{"formula": "non-crystalline Se-As (46 at.% As, balance Se)", "xc": "r²SCAN with HSE06's shift", "remark": "a learned potential made the glass; this method failed a lab check: Tauc gap, between like materials", "computed Tauc band gap [eV]": 1.49}
{"formula": "K2LiAgTeSe(1 0 2) surface", "sg": "P4/nmm, No. 129", "xc": "r²SCAN", "surface energy [J/m2]": 0.33}
{"formula": "Sc6InS4", "sg": "Cmcm, No. 63", "xc": "r²SCAN", "In-site V_zz [×10²¹ V/m²]": 8.14, "η of the EFG at In": 0.09, "absolute value of eQV_zz/h at the indium nucleus [MHz]": 152, "highest ν_NQR(In) [MHz]": 25.3}
{"formula": "LaRuIrP2", "sg": "P4/nmm, No. 129", "xc": "r²SCAN", "mean imaginary part of the interband dielectric function from 800 to 2500 nm": 22}
{"formula": "Au2Ag8Zn", "case": "(001) film, about 12 Å thick, orientation given in the ordered crystal's axes, with cadmium in place of the outermost silver", "xc": "PBEsol", "average nearest-neighbor distance [Å]": 2.785, "z_max − z_min of the atomic positions [Å]": 11.64, "first-neighbor distance from a substitutional site to the film's host atoms [Å]": 2.805}
{"formula": "PbSiO3", "sg": "P2/c", "case": "neutral O interstitial, 60-atom cell, from the pure elements", "xc": "rSCAN", "remark": "doubtful: it includes the strain energy of another functional's geometry", "ΔE_f [eV]": 1.46}
{"formula": "NbGe2", "sg": "I4/mmm", "xc": "r²SCAN", "net spin moment [Bohr magnetons per atom]": 0.00}
{"formula": "Mn2BiSb", "sg": "P4mm, No. 99", "xc": "r²SCAN", "mean atomic volume [Å³ per atom]": 28.8}
{"formula": "LiIn2CrF6", "sg": "Fm-3m, No. 225", "xc": "r²SCAN+U", "mean atomic volume [Å³ per atom]": 13.8}
{"formula": "Rb2MgSnTe4", "sg": "I-42m", "xc": "r²SCAN+rVV10", "ΔE_f [eV atom⁻¹]": -0.93}
{"formula": "La2Pt8Si", "sg": "Amm2", "xc": "r²SCAN", "Si 3p electron count per atom (filled states)": 2.8, "Si 3p-band center vs. E_F (occupied states) [eV]": -4.48}
{"formula": "Rh2PdSb", "sg": "I4/mmm, No. 139", "xc": "r²SCAN", "unscreened plasma energy of the conduction electrons [eV]": 5.22, "minimum unscreened plasma energy over polarizations [eV]": 4.62, "lowest bulk plasmon energy [eV]": 20.68, "−ε′/ε″ (633 nm)": 0.34, "solar absorptance α_s (opaque) [%]": 37, "daylight transmission at 10 nm thickness [%]": 24}